First-principles data

RhCo5 (space group Cmmm) | r2SCAN | Co–Co nearest-neighbor distance 2.47 Å | minimum cobalt–rhodium bond distance d_min 2.53 Å
U2BaCs2Se7 (space group I4/mmm) | r2SCAN+rVV10 | minimum uranium–selenium bond distance d_min 2.59 Å | minimum cesium–selenium bond distance d_min 3.63 Å | minimum barium–selenium bond distance d_min 3.66 Å
Pd12HfMg3 (space group P4/mmm) | r2SCAN | minimum magnesium–palladium bond distance d_min 2.77 Å | Pd–Pd nearest-neighbor distance 2.77 Å | minimum hafnium–palladium bond distance d_min 2.79 Å
IrRhMo2 (space group Pmm2) | r2SCAN | minimum molybdenum–rhodium bond distance d_min 2.70 Å | minimum molybdenum–iridium bond distance d_min 2.71 Å